According to DFT-r2SCAN, Be2Al3As3Te2 (Imm2) has a volume of the conventional unit cell of 456.2 Å³ and a number of atoms in the cell of 20. According to MACE-MPA-0 (a learned potential that was trained on PBE), at its own relaxed structure and not DFT's, rock-salt AgCl has a volume of the conventional unit cell (8 atoms) of 178.1 Å³. According to DFT-r2SCAN, L21 MnFe2P has a volume of the conventional unit cell of 170.9 Å³ and a number of atoms in the cell of 16. According to GFN1-xTB (tight binding), trigonal ordered Al0.75Ga0.25As (P3m1, No. 156) has a volume of the conventional unit cell of 177.8 Å³, a number of atoms in the cell of 8 and a volume per atom of 22.23 Å³. At the DFT-PBEsol level, rhombohedral NiAg2Mn2O6 (R3, No. 146) shows a volume of the conventional unit cell (hexagonal axes) of 366.3 Å³ and a number of atoms in the cell of 33. According to mBEEF, In3Al2Sb4As (Imm2) has a volume of the conventional unit cell (20 atoms) of 624.3 Å³. At the PET-OMat-S (machine-learned potential) level, rhombohedral Hf2WTiC4 (R3m, No. 160) shows a volume of the conventional unit cell (hexagonal axes) of 272.7 Å³, a number of atoms in the cell of 24 and a volume per atom of 11.36 Å³. At the DFT-r2SCAN level, Ba2Au4Sn3Sb (P-4m2) shows a volume of the conventional unit cell of 265.4 Å³ and a number of atoms in the cell of 10. At the DFT-r2SCAN level, orthorhombic CaRuRh2B2 (Cmmm, No. 65) shows a volume of the conventional unit cell (Z = 4) of 312.5 Å³. At the PET-OMat-S (machine-learned potential) level, InHf3Bi5 (P6/mmm) shows a volume of the conventional unit cell (Z = 1) of 282.6 Å³. According to DFT-PBEsol, tetragonal ScHfTi2Sb2 (I4mm, No. 107) has a volume of the conventional unit cell of 238.6 Å³ and a number of atoms in the cell of 12. At the DFT-r2SCAN level, tetragonal DyFe2Al2B (P4/mmm, No. 123) shows a volume of the conventional unit cell (6 atoms) of 87.54 Å³.